PBEsol run on Ba₂RuRhGe₂ in P4̄m2 finished: lowest zone-center optical phonon frequency (negative if imaginary) = 72.35 cm⁻¹
PBEsol run on Li2MgCl2Br2 in Cmmm finished: lowest zone-center optical phonon frequency (negative if imaginary) = 74.62 cm⁻¹, ε∞ (isotropic average) = 3.244, mean long-wavelength refractive index = 1.801
r2SCAN+D3(BJ) run on Ge₃Ga₃Sb₃SeS₂ in P31m, under uniaxial strain of -1% in the [112̄0] direction finished: lowest zone-center optical phonon frequency (negative if imaginary) = 55.95 cm⁻¹
PBEsol run on Cd₂Al₂O₅ in R3m finished: lowest zone-center optical phonon frequency (negative if imaginary) = 48.59 cm⁻¹